Calculated properties

Crystal, Space group, Functional, Result
LaNiSn2, Cmcm, r2SCAN meta-GGA, per-axis rms displacement of La atoms from equilibrium at 298 K 0.090 angstrom; per-axis rms displacement of Ni atoms from equilibrium at 298 K 0.094 angstrom; per-axis rms displacement of Sn atoms from equilibrium at 298 K 0.092 angstrom
Ba2Y(BO3)2Cl, P21/m, r2SCAN meta-GGA, per-axis rms displacement of Ba atoms from equilibrium at 298 K 0.099 angstrom; per-axis rms displacement of Y atoms from equilibrium at 298 K 0.073 angstrom; per-axis rms displacement of B atoms from equilibrium at 298 K 0.084 angstrom; per-axis rms displacement of O atoms from equilibrium at 298 K 0.105 angstrom; per-axis rms displacement of Cl atoms from equilibrium at 298 K 0.143 angstrom